Task: estimate the r2SCAN meta-GGA result for Pd8In2P (space group Immm).
Answer: mean Bader charge (Pd) -0.22 e, mean Bader charge (In) 0.81 e and mean Bader charge (P) 0.14 e

Task: estimate the r2SCAN meta-GGA result for Cu3 Ni2 Y1 (space group #191).
Answer: mean Bader charge (Y) 1.72 e, mean Bader charge (Ni) -0.43 e and mean Bader charge (Cu) -0.29 e